First-principles data

At the r2SCAN+SOC level, Nb6Pt3CuNi2 in C2/m, monoclinic shows a volume of the unit cell (24 atoms) of 366.4 Å³.